* Al3Hf3C5 in P63/mmc: r²SCAN total magnetic moment 0.00 μB per formula unit
* NiCoPt in P3m1: PBEsol (remark: another spin order may be lower) net magnetic moment per formula unit 2.80 μB